{"compound": "tetragonal ZnSc2Si2", "space_group": "P4/mbm, No. 127", "method": "SG4", "volume of the unit cell [Å³]": 167.9, "number of formula units Z": 2, "volume per atom [Å³]": 16.79}